gold(III) phosphate in C2/c was studied in r2SCAN, where its cell volume (Z = 4) equals 339.4 Å³.